Simulation summary

compound, space group, case, functional, remark, result
L12 AuCu3, Pm-3m, "Rh substituting for Cu, 8.33% Rh", PBEsol+DMFT, -, largest lasting moment of a d shell in the paramagnet 0.059 μB; largest instantaneous moment of a d shell 1.101 μB
cubic SrMnIn3, "Pm-3m, #221", -, PBEsol+DMFT, -, largest lasting moment of a d shell in the paramagnet 3.087 μB; largest instantaneous moment of a d shell 3.364 μB
RhGa2, P4/mmm, -, PBEsol+DMFT, -, largest lasting moment of a d shell in the paramagnet 0.056 μB; largest instantaneous moment of a d shell 1.163 μB; mass enhancement of the quasiparticles 1.047
C15 NbCo2, -, "Sb_Co defect, 25% Sb doping", PBEsol+DMFT, -, largest lasting moment of a d shell in the paramagnet 0.279 μB; largest instantaneous moment of a d shell 1.768 μB
monoclinic CoPtAl2, "P21, #4", -, PBEsol+DMFT, -, largest lasting moment of a d shell in the paramagnet 0.452 μB; largest instantaneous moment of a d shell 1.398 μB; mass enhancement of the quasiparticles 1.617
hexagonal Mn3FeCoGe3, "P6322, #182", -, PBEsol+DMFT, -, largest lasting moment of a d shell in the paramagnet 2.700 μB; largest instantaneous moment of a d shell 3.084 μB
monoclinic sodium nickelate, "P21/c, #14", -, PBEsol+DMFT, -, largest lasting moment of a d shell in the paramagnet 0.997 μB; largest instantaneous moment of a d shell 1.367 μB; mass enhancement of the quasiparticles 3.844
La2FeSn, R3m, -, PBEsol+DMFT, not the ground state, largest lasting moment of a d shell in the paramagnet 2.122 μB; largest instantaneous moment of a d shell 2.534 μB